First-principles data

compound & space group & case & method & remark & result \\
\hline
BaSn2O3 & C2/c & electrons & HSE06 + SOC & - & S (900 K, doping 1e+18 cm⁻³) -672 μV/K; S (900 K, doping 1e+19 cm⁻³) -474 μV/K; S (900 K, doping 1e+20 cm⁻³) -275 μV/K; S (900 K, doping 1e+21 cm⁻³) -85 μV/K \\
HgCd2Te3 & #36 & conduction-band electrons & HSE06 + SOC & - & S (900 K, doping 1e+18 cm⁻³) -308 μV/K; S (900 K, doping 1e+19 cm⁻³) -142 μV/K \\
BiAsSe3 & #160 & conduction-band electrons & HSE06 + SOC & - & S (900 K, doping 1e+18 cm⁻³) -140 μV/K; S (900 K, doping 1e+19 cm⁻³) -258 μV/K; S (900 K, doping 1e+20 cm⁻³) -150 μV/K \\
chalcopyrite CaGeN2 & - & holes & HSE06 + SOC & - & S (900 K, doping 1e+18 cm⁻³) 674 μV/K; S (900 K, doping 1e+19 cm⁻³) 476 μV/K; S (900 K, doping 1e+20 cm⁻³) 286 μV/K; S (900 K, doping 1e+21 cm⁻³) 145 μV/K \\
SrAl2SiO3N2 & #19 & conduction-band electrons & r2SCAN + SOC & - & S (900 K, doping 1e+18 cm⁻³) -519 μV/K; S (900 K, doping 1e+19 cm⁻³) -322 μV/K; S (900 K, doping 1e+20 cm⁻³) -144 μV/K \\
InGaTe3 & #9 & conduction-band electrons & r2SCAN + SOC & The undoped crystal's own electrons and holes change the coefficient by 10 μV/K or more up to 10¹⁸ per cm³ at 900 K, and the second set's often at heavier doping and lower temperature too. Those values hang on the gap, and on giving electrons and holes the same relaxation time. r2SCAN usually makes a gap too narrow. HSE06 gives these bands a gap of 1.18 eV & S (900 K, doping 1e+18 cm⁻³) -502 μV/K; S (900 K, doping 1e+19 cm⁻³) -453 μV/K; S (900 K, doping 1e+20 cm⁻³) -265 μV/K; S (900 K, doping 1e+21 cm⁻³) -112 μV/K \\
MoP2 & #36 & holes & r2SCAN + SOC & The undoped crystal's own electrons and holes change the coefficient by 10 μV/K or more up to 10²¹ per cm³ at 300 K, up to 10²¹ at 600 K and up to 10²¹ at 900 K, and the second set's often at heavier doping and lower temperature too. Those values, of which some even have their sign reversed, hang on the overlap, and on giving electrons and holes the same relaxation time. r2SCAN can close a real gap. HSE06 gives these bands no gap & S (900 K, doping 1e+18 cm⁻³) -4 μV/K; S (900 K, doping 1e+19 cm⁻³) -3 μV/K; S (900 K, doping 1e+20 cm⁻³) -3 μV/K; S (900 K, doping 1e+21 cm⁻³) 1 μV/K \\
HgAs2O6 & #162 & holes & r2SCAN + SOC & - & S (900 K, doping 1e+18 cm⁻³) 827 μV/K; S (900 K, doping 1e+19 cm⁻³) 632 μV/K; S (900 K, doping 1e+20 cm⁻³) 433 μV/K; S (900 K, doping 1e+21 cm⁻³) 234 μV/K \\
NH4GaF4 & #140 & holes & HSE06 + SOC & - & S (900 K, doping 1e+18 cm⁻³) 861 μV/K; S (900 K, doping 1e+19 cm⁻³) 663 μV/K; S (900 K, doping 1e+20 cm⁻³) 465 μV/K \\
Mg2WO5 & #63 & holes & r2SCAN + SOC & - & S (900 K, doping 1e+18 cm⁻³) 762 μV/K; S (900 K, doping 1e+19 cm⁻³) 563 μV/K; S (900 K, doping 1e+20 cm⁻³) 367 μV/K; S (900 K, doping 1e+21 cm⁻³) 183 μV/K \\
TiCoRuAl & #216 & holes & r2SCAN + SOC & The undoped crystal's own electrons and holes change the coefficient by 10 μV/K or more up to 10¹⁹ per cm³ at 300 K, up to 10²⁰ at 600 K and up to 10²⁰ at 900 K, and the second set's often at heavier doping and lower temperature too. Those values hang on the gap, and on giving electrons and holes the same relaxation time. HSE06 gives these bands a gap of 0.80 eV & S (900 K, doping 1e+18 cm⁻³) 14 μV/K; S (900 K, doping 1e+19 cm⁻³) 21 μV/K; S (900 K, doping 1e+20 cm⁻³) 86 μV/K; S (900 K, doping 1e+21 cm⁻³) 94 μV/K \\
LaZr2F11 & #72 & holes & r2SCAN + SOC & The holes are so heavy that they may hop rather than move in bands, which the calculation assumes & S (900 K, doping 1e+18 cm⁻³) 859 μV/K; S (900 K, doping 1e+19 cm⁻³) 661 μV/K; S (900 K, doping 1e+20 cm⁻³) 463 μV/K; S (900 K, doping 1e+21 cm⁻³) 266 μV/K \\
CaBi2ZrO6 & #146 & holes & r2SCAN + SOC & The holes are so heavy that they may hop rather than move in bands, which the calculation assumes & S (900 K, doping 1e+18 cm⁻³) 862 μV/K; S (900 K, doping 1e+19 cm⁻³) 664 μV/K; S (900 K, doping 1e+20 cm⁻³) 466 μV/K; S (900 K, doping 1e+21 cm⁻³) 267 μV/K \\
ordered Sn0.8Ge0.2Te & #79 & conduction-band electrons & r2SCAN + SOC & The undoped crystal's own electrons and holes change the coefficient by 10 μV/K or more up to 10¹⁹ per cm³ at 600 K and up to 10²⁰ at 900 K, and the second set's often at heavier doping and lower temperature too. Those values, of which some even have their sign reversed, hang on the gap, and on giving electrons and holes the same relaxation time. r2SCAN usually makes a gap too narrow. HSE06 gives these bands a gap of 0.35 eV & S (900 K, doping 1e+18 cm⁻³) 49 μV/K; S (900 K, doping 1e+19 cm⁻³) -42 μV/K; S (900 K, doping 1e+20 cm⁻³) -248 μV/K; S (900 K, doping 1e+21 cm⁻³) -148 μV/K \\
Nd2Ti2O5S2 & I4/mmm & holes & r2SCAN + SOC & The undoped crystal's own electrons and holes change the coefficient by 10 μV/K or more up to 10¹⁸ per cm³ at 900 K, and the second set's often at heavier doping and lower temperature too. Those values hang on the gap, and on giving electrons and holes the same relaxation time. r2SCAN usually makes a gap too narrow. In the DFT code and without spin-orbit coupling, HSE06 gives these bands a gap of 2.02 eV & S (900 K, doping 1e+18 cm⁻³) 595 μV/K; S (900 K, doping 1e+19 cm⁻³) 459 μV/K; S (900 K, doping 1e+20 cm⁻³) 272 μV/K; S (900 K, doping 1e+21 cm⁻³) 146 μV/K \\
InBr3 & #12 & holes & r2SCAN + SOC & - & S (900 K, doping 1e+18 cm⁻³) 825 μV/K; S (900 K, doping 1e+19 cm⁻³) 626 μV/K; S (900 K, doping 1e+20 cm⁻³) 428 μV/K; S (900 K, doping 1e+21 cm⁻³) 230 μV/K \\